Simulation summary

Formula	Space group	Theory	Result
ZnCo2Cr2O8	P21	PBE+U	unit cell volume 292.8 Å³; number of formula units Z 2; volume per atom 11.26 Å³
Pb5Au2O8	I4/mmm, #139	MACE-MPA-0 (machine-learned potential)	unit cell volume 495.2 Å³; number of formula units Z 2
Fe2Pd3Ni7	Cmmm	PBEsol	unit cell volume (Z = 2) 281.4 Å³
Sn3Ge2C	I-4m2, #119	HSE06	unit cell volume (12 atoms) 286.8 Å³
LaSc3InN5	Imm2, #44	r2SCAN	unit cell volume 264.3 Å³; number of formula units Z 2; volume per atom 13.21 Å³
ErIrSi3	I4mm, #107	PBEsol	unit cell volume (Z = 2) 167.5 Å³
Hf4RhIn	P4/mmm, #123	LDA	unit cell volume (Z = 1) 115.7 Å³
chalcopyrite cadmium tin arsenide	-	vdW-DF2	unit cell volume (16 atoms) 517.4 Å³